| compound | space group | theory | result |
|---|---|---|---|
| Sn2SiGe | Imm2 | GFN1-xTB (tight binding) | unit cell volume 446.3 Å³; number of formula units Z 4; volume per atom 27.89 Å³ |
| Nb3Rh | Pm-3n | MS2 | unit cell volume 134.8 Å³; number of formula units Z 2 |
| CoCr$_{6}$Nb$_{2}$NiTi$_{2}$ | No. 10 | MACE-MPA-0 (machine-learned potential) | cell volume V 161.7 Å³; number of atoms in the cell 12 |
| BiFe$_{3}$O$_{6}$ | No. 33 | r²SCAN+U+rVV10 | cell volume V (Z = 4) 487.2 Å³ |
| Cu$_{3}$K$_{3}$S$_{7}$Th$_{2}$ | No. 63 | HSEsol | unit cell volume (60 atoms) 1385 Å³ |
| Ag$_{5}$FH$_{4}$ | No. 166 | r²SCAN+D3(BJ) | unit cell volume (hexagonal axes, Z = 3) 327.5 Å³; volume per atom 10.92 Å³ |
| ordered Cd$_{0.4}$Zn$_{0.6}$O | No. 119 | r²SCAN+rVV10 | volume of the unit cell 265.7 Å³; number of atoms in the cell 20; volume per atom 13.28 Å³ |
| GaIn$_{2}$Ir$_{2}$NiTi$_{3}$ | No. 38 | r²SCAN | unit-cell volume 285.5 Å³; number of formula units Z 2 |
| HfS$_{6}$SnZr | No. 156 | PBE+D3(BJ) | volume of the conventional unit cell 197.4 Å³; number of atoms in the cell 9 |
| Cu2PbGeSe4 | I-4 | PET-OMAD-S (machine-learned potential) | cell volume 395.0 Å³; number of atoms in the cell 16; volume per atom 24.69 Å³ |
| ClCrS | No. 147 | r²SCAN+rVV10 | unit cell volume 346.5 Å³; number of atoms in the cell 18; volume per atom 19.25 Å³ |
| Cs2Zn3SiAs4 | C222 | r²SCAN+rVV10 | volume of the conventional unit cell 503.0 Å³; number of atoms in the cell 20 |
| AgCdGaSe3 | Cc | GGA-PBEsol | unit-cell volume (Z = 4) 615.5 Å³ |
| GeO$_{6}$SiSn | No. 149 | optB88-vdW | cell volume 89.50 Å³; number of formula units Z 1 |
| Al$_{3}$Ga$_{2}$Sb$_{5}$ | No. 5 | PET-OMat-S (machine-learned potential) | volume of the conventional unit cell 603.1 Å³; number of formula units Z 2; volume per atom 30.16 Å³ |
| CdO$_{2}$Sn | No. 99 | DFT-LDA | unit cell volume (Z = 1) 63.04 Å³; volume per atom 15.76 Å³ |
| AgCa$_{2}$Cl$_{6}$Li | No. 146 | AM05 | conventional cell volume (hexagonal axes) 735.8 Å³; number of formula units Z 3 |
| C15 Fe$_{2}$Ti | - | r²SCAN | cell volume V (Z = 8) 318.2 Å³ |
| GaPSZn | No. 156 | r²SCAN | volume of the conventional unit cell (Z = 3) 239.8 Å³ |
| Mo$_{4}$N$_{5}$Y | No. 51 | r²SCAN | unit cell volume (80 atoms) 968.8 Å³; volume per atom 12.11 Å³ |
| HfAl4 | I4/m | r²SCAN | unit cell volume (Z = 2) 170.4 Å³ |
| Bi$_{2}$IrTe$_{6}$V | No. 4 | r²SCAN+rVV10 | volume of the unit cell (Z = 2) 575.2 Å³; volume per atom 28.76 Å³ |
| GePb$_{4}$S$_{3}$Se$_{2}$ | No. 107 | optB88-vdW | cell volume V 567.4 Å³; number of atoms in the cell 20 |
| Ge$_{2}$LaRu$_{2}$Sr | No. 99 | GGA-PBEsol | cell volume (6 atoms) 131.8 Å³ |